Simulation summary

DFT (r2SCAN) run on Zn2MgBi3O8 (P-1, #2) finished: conventional cell volume = 203.7 Å³, number of atoms in the cell = 14
r2SCAN+U run on Ni7O8 (P2/m, #10) finished: conventional cell volume = 143.1 Å³, number of formula units Z = 1
DFT-PBEsol run on H-phase AlTi2N finished: unit cell volume (Z = 2) = 103.0 Å³
DFT-PBEsol run on Al6C5 (C2/m, #12) finished: conventional cell volume = 234.2 Å³, number of formula units Z = 2
DFT (r2SCAN) run on rock salt cadmium oxide finished: unit cell volume = 104.2 Å³, number of formula units Z = 4, volume per atom = 13.03 Å³
DFT (r2SCAN) run on Nb2WMoSi8 (Cmm2) finished: unit cell volume = 335.9 Å³, number of formula units Z = 2
DFT-PBEsol run on TiSi4C5 (Imm2, #44) finished: cell volume V = 216.9 Å³, number of atoms in the cell = 20
r2SCAN+rVV10 run on vanadium dioxyfluoride (Cc, #9) finished: cell volume V = 185.1 Å³, number of atoms in the cell = 16
r2SCAN+rVV10 run on NaClF2 (R-3m, #166) finished: volume of the conventional unit cell (hexagonal axes, Z = 3) = 196.2 Å³, volume per atom = 16.35 Å³
PBE+U run on hafnium titanate (P-4m2, #115) finished: volume of the conventional unit cell = 64.81 Å³, number of atoms in the cell = 6
hybrid DFT (HSE06) run on Ba3Ta2O8 (R-3m) finished: cell volume V (hexagonal axes) = 686.8 Å³, number of formula units Z = 3
PET-OMat-S (machine-learned potential) run on SrFe4Sb12 (Im-3) finished: unit cell volume (Z = 2) = 779.7 Å³
HSEsol run on Au8MnCs8I15Br8 (P1, #1) finished: cell volume (40 atoms) = 1551 Å³, volume per atom = 38.77 Å³
hybrid DFT (HSE06) run on Au2CuTlS2 (P-31m, #162) finished: unit-cell volume = 479.7 Å³, number of formula units Z = 3, volume per atom = 26.65 Å³
DFT (r2SCAN) run on In2Pd3Zr (P-3m1, #164) finished: volume of the conventional unit cell (12 atoms) = 212.6 Å³
DFT (LDA) run on Nb3Ti3C4 (P3m1, #156) finished: volume of the conventional unit cell (10 atoms) = 122.4 Å³, volume per atom = 12.24 Å³
r2SCAN+rVV10 run on In3AuP2Te2 (P-4m2, #115) finished: unit-cell volume = 231.8 Å³, number of formula units Z = 1
BEEF-vdW run on SnSr2S4 (Ama2, #40) finished: unit cell volume (Z = 4) = 791.7 Å³
DFT (r2SCAN) run on ZnPd3Sc2Si4 (P-4m2, #115) finished: cell volume V (Z = 1) = 159.5 Å³, volume per atom = 15.95 Å³
Vashishta (force field) run on beta-cristobalite silica (I-42d, #122) finished: conventional cell volume (12 atoms) = 174.1 Å³, volume per atom = 14.50 Å³
r2SCAN+rVV10+SOC run on Pb2AsI (R-3m, #166) finished: cell volume (hexagonal axes, 12 atoms) = 388.9 Å³
DFT (r2SCAN) run on NiPt5GeSi2 (I-4m2, #119) finished: cell volume V = 276.7 Å³, number of formula units Z = 2
DFT-PBEsol run on BiIn2Sb (P-4m2, #115) finished: unit cell volume (4 atoms) = 145.0 Å³
r2SCANh run on Sb3AsTe6 (P21/m, #11) finished: cell volume V (20 atoms) = 703.8 Å³
DFT (r2SCAN) run on Be2CdSe2Te (Cmc21) finished: unit-cell volume (24 atoms) = 530.6 Å³, volume per atom = 22.11 Å³
DFT-PBEsol run on Ag2InBS4 (I-4) finished: conventional cell volume (Z = 2) = 313.4 Å³
MACE-MPA-0 (machine-learned potential) run on Sc3Hf3MnSe2 (P-62m) (remark: doubtful: it relaxed to a cell whose proportions differ from the given one's by over 8%) finished: volume of the conventional unit cell = 175.7 Å³, number of formula units Z = 1
DFT (r2SCAN) run on Pd7MnSb2 (I4/mmm, #139) finished: unit cell volume (Z = 2) = 349.4 Å³
DFT (r2SCAN) run on AlZn2NaO4 (Pmn21, #31) finished: cell volume V (16 atoms) = 190.7 Å³
SevenNet-0+D3(BJ) (machine-learned potential) run on rock salt potassium chloride (Fm-3m, #225) finished: unit-cell volume (8 atoms) = 246.3 Å³
HISS+SOC run on TiZr4LiGe4 (P4/m, #83) finished: conventional cell volume = 181.1 Å³, number of formula units Z = 1
DFT (LDA) run on PtS (P42/mmc) finished: cell volume V = 72.26 Å³, number of atoms in the cell = 4